Crystal & Symmetry & Method & Mean energy of a set of vacancies [eV] \\
\hline
tetragonal TmNi2Ge2 & #139 & r2SCAN meta-GGA & 1.36 \\